{"formula": "InGaBi", "sg": "P21/m", "xc": "r2SCAN+rVV10", "unscreened intraband plasma energy [eV]": 7.35, "lowest bare plasma energy over all polarisations [eV]": 6.71, "ħω of the lowest plasmon [eV]": 12.70, "quasi-static Q_LSPR (−ε_1/ε_2) at 633 nm": 1.1, "solar absorptance α_s (opaque) [%]": 17, "visible light transmittance of a 10 nm film [%]": 11}
{"formula": "Pb2NbO8Se2Cl", "sg": "P21", "xc": "DFT (r2SCAN)", "minimum Se–O interatomic distance [Å]": 1.67, "minimum Nb–O interatomic distance [Å]": 1.78, "minimum Pb–O interatomic distance [Å]": 2.50, "minimum Pb–Cl interatomic distance [Å]": 2.89}